β-ZrBaF6 by SCAN+rVV10 -> unit cell volume 465.9 Å³, number of formula units Z 4, volume per atom 14.56 Å³
SrFe2As2 (space group I4/mmm) by revPBE -> unit cell volume (10 atoms) 196.4 Å³
CdZnCuTi (space group Pmmm, no. 47) by optB88-vdW -> unit cell volume 64.40 Å³, number of atoms in the cell 4
In4SeS3 (space group Pmn2_1, no. 31) by r2SCAN+rVV10 -> unit cell volume 482.9 Å³, number of atoms in the cell 16